First-principles data

* La2Ti2O7 (1 1 0) in C2/m, 5.8 Å thick layer: r2SCAN meta-GGA avg. NN distance rNN 1.904 angstrom, separation of the film's two opposite outermost atomic planes 4.562 angstrom, minimum distance between any two atoms 1.791 angstrom
* In3Al2N4As in R3m, (10-10) plane strained biaxially by -3%, remaining dimensions unchanged: GGA-PBEsol avg. NN distance rNN 2.008 angstrom, shortest bond length from In to its first coordination sphere 2.095 angstrom, largest In–ligand distance in the first coordination shell 2.145 angstrom
* Cu4I3Cl in P-43m, (001) plane strained biaxially by -1.5%, remaining dimensions unchanged: r2SCAN meta-GGA avg. NN distance rNN 2.437 angstrom, shortest bond length from Cl to its first coordination sphere 2.357 angstrom, largest Cl–ligand distance in the first coordination shell 2.357 angstrom
* BaSrZn2SiSn (11-20) in P3m1, 8.9 Å thick layer: r2SCAN meta-GGA avg. NN distance rNN 2.731 angstrom, separation of the film's two opposite outermost atomic planes 7.382 angstrom, minimum distance between any two atoms 2.375 angstrom